| Compound | Symmetry | System | Theory | Result | observed |
|---|---|---|---|---|---|
| NaTiMoO4 | P2/m | - | r2SCAN+U | ΔEf -2.52 eV/atom | - |
| WMoO6 | P4/mmm | - | PBE | computed band gap 0.25 eV | - |
| double perovskite Sr2ZnTeO6 | I4/m | - | HSE06 | ΔEf -2.05 eV/atom | - |
| crystal of WS2 grown at anion share 0.6 and a temperature of 900 °C, with tantalum doping of 10^20.6 per cm³ | - | - | VASP (PBEsol with hybrid band edges) | common logarithm of the number of holes per cubic centimeter 20.60; supersaturation Δμ 0.128 eV | - |
| KBaBi | P-62m | - | HSE06 | computed direct band gap 0.53 eV | - |
| Fe2S3 | Cc | - | r2SCAN | ρ 3.21 g/cm^3; decomposition energy (negative if stable) 72 meV/atom; crystal binding energy relative to isolated atoms 4.10 eV/atom | Fe2S3 (phase not stated): density 4.3 g/cm³ (293 K) |
| 1T-HfSe2 | P-3m1 | freestanding sheet, 5 layers | PBE+D3(BJ) | cleaving energy 0.47 J m-2 | - |
| YCd2 | Cmmm | - | r2SCAN | B0 56 GPa | - |
| NbRuP | Pnma | - | r2SCAN | ρ 8.84 g/cm^3; decomposition energy (negative if stable) -153 meV/atom; crystal binding energy relative to isolated atoms 6.29 eV/atom; total density of states (TDOS) at EF 0.22 per eV per atom | - |
| bct-BN | - | - | r2SCAN+D4 | ρ 3.36 g/cm^3; decomposition energy (negative if stable) 144 meV/atom | BN (cubic, F-43m): density 3.48 g/cm³ (theoretical full density) |
| Pb3AuS4 | I4/mmm | - | r2SCAN+rVV10 | ρ 7.81 g/cm^3; crystal binding energy relative to isolated atoms 3.68 eV/atom | - |
| NbMoAlC | P-6m2 | - | r2SCAN | B0 193 GPa | - |
| NiB | Cmcm | -2.4% biaxial strain in the (100) plane | PBEsol | mean density of states in a window of roughly ±0.2 eV centred on EF 0.297 states/eV per atom; avg. Fermi velocity vF 4.324 10⁵ m/s; ħω_p (directional average) 4.744 eV; orientation-averaged ρλ product 11.45 10⁻¹⁶ Ω m²; strain energy Es 12.28 meV/atom; average of the two in-plane principal stresses (tension taken as positive) -11.04 GPa | - |
| Ti2SbTe2 | R-3m | - | r2SCAN+rVV10 | ρ 6.23 g/cm^3; decomposition energy (negative if stable) 78 meV/atom; crystal binding energy relative to isolated atoms 4.20 eV/atom; total density of states (TDOS) at EF 0.59 per eV per atom | - |
| FeAl2BO6 | Pmn21 | - | r2SCAN+U | shear modulus of elasticity 103 GPa; Young's modulus 261 GPa | - |
| Cd3SnSe5 | P1 | - | r2SCAN+rVV10 | m*_DOS,e 0.13 m0; m*e along the lightest axis 0.13 m0; m*e along the heaviest axis 0.16 m0; CB to CB+1 separation ΔE at the CBM k-point 2.44 eV; hole density-of-states effective mass 1.05 m0; mh* along the lightest direction 0.26 m0 | - |
| NaCrCl3 | C222_1 | - | r2SCAN+U | computed direct band gap 1.17 eV | - |
| NaLi3I4 | R-3m | - | a symmetry test for piezoelectricity | maximum piezoelectric energy-harvesting FOM (e31,f)²/(ε_0ε_r) 0.0 GPa; hydrostatic piezoelectric coefficient dh 0.0 pC/N; largest shear piezoelectric strain constant 0.0 pC/N; max. thickness-shear k² 0.0 % | - |
| CdGe2O5 | P-1 | - | HSE06 | atomic volume 11.3 A^3/atom | - |
| SrMnO3 | Pm-3m | - | r2SCAN+U fit to orders | spin-wave bandwidth (total-energy mapping method) 40 meV; θCW (fit to energies of magnetic configurations) -336 K; magnon velocity vm by energy-mapping analysis 13.1 km/s; mean-field Néel temperature T_N from energy mapping 239 K | - |
| rock-salt SrSe | - | - | PBEsol | mean κ_lat (T = 300 K) 14.89 W/m·K; mean phonon thermal conductivity κph at 300 K, excluding phonon-isotope scattering 15.84 W/m·K | - |
| GaAs, doped with 10^19.1 cm⁻³ Mg, grown at 475 °C with anion share 0.7 | - | - | Our DFT code (r2SCAN) | common logarithm of the number of holes per cubic centimeter 19.10; acceptor depth 0.0208 eV; decimal logarithm of the compensation charge density in cm⁻³ 12.5; supersaturation Δμ 0.158 eV | - |
| LiAlGeO4 | I-4 | - | PET-MAD-S 1.6 (machine-learned potential) | Voigt–Reuss–Hill shear modulus 36.97 GPa; Hill-averaged Young's modulus 92.93 GPa; elastic stiffness c11 88.08 GPa; elastic stiffness c12 35.21 GPa; elastic stiffness c13 58.11 GPa; elastic stiffness c33 115.1 GPa | - |
| Ti2VC3 | I4/mmm | - | r2SCAN | atomic volume 9.7 A^3/atom | - |